Computed values

Compound, Symmetry, Functional, Remark, Intrinsic Seebeck coefficient along the direction of highest electrical conductivity at 300 K [μV K⁻¹], Intrinsic Seebeck coefficient along the direction of highest electrical conductivity at 600 K [μV K⁻¹], Intrinsic Seebeck coefficient along the direction of highest electrical conductivity at 900 K [μV K⁻¹], "Seebeck coeff. (intrinsic, 2nd most conductive direction, 300 K) [μV K⁻¹]", "Seebeck coeff. (intrinsic, 2nd most conductive direction, 600 K) [μV K⁻¹]", "Seebeck coeff. (intrinsic, 2nd most conductive direction, 900 K) [μV K⁻¹]"
LaNb7O12, P21/c, r2SCAN with spin–orbit coupling, "The undoped crystal's own electrons and holes change the coefficient by 10 μV/K or more up to 10¹⁹ per cm³ at 600 K and up to 10²⁰ at 900 K, and the second set's often at heavier doping and lower temperature too. Those values hang on the gap, and on giving electrons and holes the same relaxation time. r2SCAN usually makes a gap too narrow. In the DFT code and without spin-orbit coupling, HSE06 gives these bands a gap of 1.21 eV", 31, 105, 76, 179, 63, 21